{"formula": "Bi3SbTe6", "sg": "R-3m", "xc": "r²SCAN+rVV10", "combined compliance S11 + S12 (0 K) [1/TPa]": 14.5, "0 K compliance matrix element S13 [1/TPa]": -8.26, "0 K compliance matrix element S33 [1/TPa]": 40.8}
{"formula": "1T-titanium ditelluride", "xc": "r²SCAN+rVV10", "combined compliance S11 + S12 (0 K) [1/TPa]": 11.5, "0 K compliance matrix element S13 [1/TPa]": -5.57, "0 K compliance matrix element S33 [1/TPa]": 36.0}
{"formula": "zircon gadolinium vanadate", "xc": "DFT (r2SCAN)", "combined compliance S11 + S12 (0 K) [1/TPa]": 4.26, "0 K compliance matrix element S13 [1/TPa]": -1.18, "0 K compliance matrix element S33 [1/TPa]": 3.92}
{"formula": "delta′-dititanium nitride", "xc": "DFT (r2SCAN)", "combined compliance S11 + S12 (0 K) [1/TPa]": 2.16, "0 K compliance matrix element S13 [1/TPa]": -0.65, "0 K compliance matrix element S33 [1/TPa]": 3.64}
{"formula": "rhombohedral hafnium disulfide", "sg": "#166", "xc": "r²SCAN+rVV10", "combined compliance S11 + S12 (0 K) [1/TPa]": 5.87, "0 K compliance matrix element S13 [1/TPa]": -1.66, "0 K compliance matrix element S33 [1/TPa]": 32.1}
{"formula": "tetragonal Fe3B", "sg": "I-4", "xc": "DFT (r2SCAN)", "combined compliance S11 + S12 (0 K) [1/TPa]": 2.69, "0 K compliance matrix element S13 [1/TPa]": -0.92, "0 K compliance matrix element S33 [1/TPa]": 3.52}
{"formula": "Y2MgCu2", "sg": "P4/mbm", "xc": "DFT (r2SCAN)", "combined compliance S11 + S12 (0 K) [1/TPa]": 13.5, "0 K compliance matrix element S13 [1/TPa]": -8.78, "0 K compliance matrix element S33 [1/TPa]": 23.7}